First-principles data

the study of a defect (r²SCAN+rVV10, along one configuration coordinate) run on Ba3ScBi3 (Cmce), Be on Sc's site finished: defect luminescence FWHM at 300 K = 0.27 eV, HR factor of the defect = 16.0